{"compound": "spinel MgAl2S4", "method": "DFT-HSE06", "unit cell volume [Å³]": 1052, "number of atoms in the cell": 56, "volume per atom [Å³]": 18.78}
{"compound": "WSiC2", "space_group": "P63/mmc", "method": "DFT-r2SCAN", "unit cell volume (Z = 2) [Å³]": 73.68}
{"compound": "AuSn", "space_group": "I4/mmm", "method": "SG4", "conventional cell volume [Å³]": 89.32, "number of formula units Z": 2, "volume per atom [Å³]": 22.33}
{"compound": "MnP-type IrSi", "space_group": "Pnma", "method": "DFT-PBEsol", "volume of the unit cell (8 atoms) [Å³]": 111.8}
{"compound": "Ta4ReWMn2", "space_group": "Pmm2", "method": "DFT-r2SCAN", "volume of the unit cell (8 atoms) [Å³]": 123.1}
{"compound": "SnMoO5", "space_group": "Pmn21", "method": "PET-OMat-S (machine-learned potential)", "unit cell volume [Å³]": 202.2, "number of atoms in the cell": 14, "volume per atom [Å³]": 14.45}
{"compound": "LaTaSi3", "space_group": "P63/mmc", "method": "PET-OMAD-S (machine-learned potential)", "unit cell volume (Z = 2) [Å³]": 187.7, "volume per atom [Å³]": 18.77}
{"compound": "In3PAs2", "space_group": "Pm", "method": "GFN1-xTB (tight binding)", "unit cell volume [Å³]": 330.5, "number of atoms in the cell": 12}